First-principles data

| crystal | space group | functional | magnetic moment per atom [μB/atom] |
|---|---|---|---|
| CePt | Cmcm, No. 63 | optB86b-vdW | 0.3 |